At the r²SCAN+U level, the (11-22) surface of CuBe4CoO6 (space group P63/mmc) (no spin) shows a specific surface energy of 2.09 J m⁻². According to r2SCAN, the (010) surface of MnP4 (space group Cc) (ending in 2 P over P) has a specific surface energy of 1.56 J m⁻². At the r2SCAN level, a (201) slab of LaPt2Zn4 (space group P42/mnm, no. 136) shows a specific surface energy of 1.23 J m⁻². At the PET-MAD-S 1.6 (machine-learned potential) level, the (110) surface of AgInSn (space group F-43m) (9.3 Å film) shows a specific surface energy of 0.59 J m⁻².